DFT results

Ba3AgGa4 (Pmmn, no. 59) by r2SCAN → n(Ga 4p) per atom summed over filled states 2.6, centre of gravity of the occupied Ga 4p states with respect to the Fermi energy -1.85 eV
TaVSi (P-62m, no. 189) by r2SCAN → transverse elastic wave velocity in the polycrystal 3.587 km/s, Debye temperature derived from elastic moduli 484.2 K
CuCdGaS3 (Cm, no. 8) by HSE06+SOC → intrinsic conductivity per unit relaxation time (σ/τ) along the best-conducting principal axis at T = 900 K 0.0015 ×10¹⁸ per Ω m s, electrical conductivity divided by relaxation time (undoped, second-best conducting axis, 900 K) 0.00095 ×10¹⁸ per Ω m s, undoped electrical conductivity over relaxation time along the third principal axis at 900 K 0.00079 ×10¹⁸ per Ω m s
Mo3Zn (Pm-3n, no. 223) by optB88-vdW → DOS within ~0.4 eV of E_F 0.734 states/eV per atom
GaPO4 (C2221) by r2SCAN → B_0 19 GPa
TiCo2Al2 (I4/mmm, no. 139) by HSE06 (remark: doubtful: it relaxed to a cell whose proportions differ from the given one's by over 8%) → formation enthalpy -0.4 eV/atom
Cu2GaAlS4 (I-42m, no. 121), p-type conduction by HSE06+SOC → S at carrier concentration 1e+18 cm⁻³ and T = 300 K 554 μV/K, S at carrier concentration 1e+19 cm⁻³ and T = 300 K 358 μV/K, S at carrier concentration 1e+20 cm⁻³ and T = 300 K 174 μV/K, S at carrier concentration 1e+21 cm⁻³ and T = 300 K 63 μV/K
strontium hafnate (Cmcm, no. 63), +2% biaxial strain in the (001) plane by HSE06+BSE → binding energy of the lowest zero-momentum exciton 0.578 eV, index of refraction at 589 nm (excitons included) 2.112